Simulation summary

compound & symmetry & theory & result \\
\hline
orthorhombic Zn3S2Te & Imm2, no. 44 & r2SCAN & cell volume V 267.4 Å³; number of formula units Z 2 \\
Co2Fe3 & C2/m & r2SCAN & cell volume V (10 atoms) 114.2 Å³; volume per atom 11.42 Å³ \\